Task: estimate the PBEsol+DMFT result for the (100) surface of TaCo4Al3 (I4/mmm) (4.1 Å film).
Answer: electronic heat capacity coefficient γ 19.416 mJ/(mol K²)

Task: estimate the PBEsol+DMFT result for PdNiIn4 (P4/mmm) (on the lattice of PdAuIn4).
Answer: electronic heat capacity coefficient γ 7.764 mJ/(mol K²)

Task: estimate the PBEsol+DMFT result for trigonal Ir2Rh(0001) surface (P-3m1) (13.2 Å film).
Answer: electronic heat capacity coefficient γ 11.241 mJ/(mol K²)

Q: What does PBEsol+DMFT give for orthorhombic molybdenum triselenide (MoSe3) (Cmcm)?
A: The electronic heat capacity coefficient γ is 5.780 mJ/(mol K²).

Task: estimate the PBEsol+DMFT result for orthorhombic MoCo2(001) surface (Cmcm) (4.1 Å film).
Answer: electronic heat capacity coefficient γ 14.013 mJ/(mol K²)

Q: What does PBEsol+DMFT give for trigonal NiIr2Si2 (P-3m1)?
A: The electronic heat capacity coefficient γ is 8.235 mJ/(mol K²).

Task: estimate the PBEsol+DMFT result for tetragonal Co3CuAl2 (P4mm).
Answer: electronic heat capacity coefficient γ 45.864 mJ/(mol K²)

Task: estimate the PBEsol+DMFT result for VCoGe (I4mm).
Answer: electronic heat capacity coefficient γ 7.506 mJ/(mol K²)

Task: estimate the PBEsol+DMFT result for monoclinic K2HfTiS4 (P2/m).
Answer: electronic heat capacity coefficient γ 21.888 mJ/(mol K²)

Q: What does PBEsol+DMFT give for orthorhombic Fe6In2SnPb3 (Imm2) (at 9 GPa) (remark: not the ground state)?
A: The electronic heat capacity coefficient γ is 427.6 mJ/(mol K²).

Task: estimate the PBEsol+DMFT result for ScTaNi4Ga2 (Amm2).
Answer: electronic heat capacity coefficient γ 14.176 mJ/(mol K²)

Task: estimate the PBEsol+DMFT result for hexagonal Ti5AlC2 (P-6m2).
Answer: electronic heat capacity coefficient γ 10.088 mJ/(mol K²)